Simulation summary

CaIn₂P₂ in P6₃/mmc by PBEsol, with HSE06's band energies -> momentum relaxation time of holes 45 fs, hole mobility along c, where the crystal is tetragonal, trigonal or hexagonal 710 cm²/(V s), hole mobility from full matrix elements, along the best axis 710 cm²/(V s), size of the Seebeck coefficient with 10¹⁸ holes per cm³, by that model 320 μV/K, holes' density-of-states mass on HSE06's bands 0.39 mₑ, electron mobility in the basal plane, where the crystal is tetragonal, trigonal or hexagonal 330 cm²/(V s)